Simulation summary

| formula | symmetry | functional | effective mass of holes in the c direction [mₑ] | effective mass of holes in the b direction [mₑ] | hole eff. mass (a direction) [mₑ] |
|---|---|---|---|---|---|
| orthorhombic V₂TaO₆ | No. 38 | r2SCAN+U | 0.95 | 3.2 | 40 |